First-principles data

Within r2SCAN+U, NiP2O7 [P21] is found to have a conduction-band Fröhlich electron–phonon coupling constant of 0.702, an electron polaron stabilization energy of 68 meV, a polaron effective mass m*$_p$ (electron) of 1.1 m₀ and a mean LO phonon frequency ω$_{LO}$ of 96 meV.

Within DFT (r2SCAN), Ag3PSe4 [Pmn21] is found to have a conduction-band Fröhlich electron–phonon coupling constant of 0.446, an electron polaron stabilization energy of 7.0 meV, a polaron effective mass m*$_p$ (electron) of 0.20 m₀, a Fröhlich coupling constant α for holes of 1.18, an E$_b$ (hole polaron) of 19 meV and a m* (hole polaron) of 1.4 m₀.

Ba3(PSe4)(PO4) [P-1] was studied in DFT (r2SCAN), where its conduction-band Fröhlich electron–phonon coupling constant equals 3.50, its electron polaron stabilization energy equals 79 meV, its polaron effective mass m*$_p$ (electron) equals 1.7 m₀, its Fröhlich coupling constant α for holes equals 4.47, its E$_b$ (hole polaron) equals 102 meV and its mean LO phonon frequency ω$_{LO}$ equals 21 meV.

chalcopyrite In$_{0.5}$Al$_{0.5}$As was studied in r2SCAN+rVV10 and r2SCAN, where its conduction-band Fröhlich electron–phonon coupling constant equals 0.126, its electron polaron stabilization energy equals 4.2 meV, its polaron effective mass m*$_p$ (electron) equals 0.087 m₀, its Fröhlich coupling constant α for holes equals 0.302, its E$_b$ (hole polaron) equals 10 meV and its mean LO phonon frequency ω$_{LO}$ equals 33 meV.